Simulation summary

Compound & Symmetry & Method & Result \\
\hline
Ba2CdSe3 & Pnma & r2SCAN and r2SCAN+rVV10 & highest LO frequency of the IR-active modes 204 cm⁻¹ \\
AlLa₂Si₂ & P4/mbm & r2SCAN & electronic density of states at the Fermi level N(E_F) 0.44 per eV per atom \\